Crystal	Space group	Method	Unit-cell volume (hexagonal axes, 24 atoms) [Å³]	Volume per atom [Å³]
rhombohedral PdHgF6	R-3, no. 148	r²SCAN+rVV10	320.8	13.37